DFT results

Co₃MnGe₂ [P3̄m1]
functional: r2SCAN meta-GGA
unit cell volume (12 atoms): 140.9 Å³
volume per atom: 11.74 Å³

Sc2TiN3 [Cmmm]
functional: DFT (PBEsol)
unit cell volume: 250.2 Å³
number of atoms in the cell: 24

BiIrO₄ [P2₁/c]
functional: r2SCAN+D3(BJ)
unit cell volume: 298.7 Å³
number of atoms in the cell: 24

Sn₂SrAs₂ [P3̄m1]
functional: r2SCAN+rVV10
unit cell volume (5 atoms): 145.7 Å³

In₂Mg₂IBr₃Cl₂ [Fmmm]
functional: BEEF-vdW
unit cell volume: 1229 Å³
number of formula units Z: 4

SnCs₂Cl₃Br [I4mm]
functional: SevenNet-0 (machine-learned potential)
unit cell volume (Z = 2): 569.1 Å³

α-nickel sulphide
functional: SevenNet-0 (machine-learned potential)
unit cell volume (4 atoms): 53.09 Å³

RhCaSb₂ [R3m]
functional: DFT (PBEsol)
unit cell volume (hexagonal axes): 287.6 Å³
number of formula units Z: 3
volume per atom: 23.97 Å³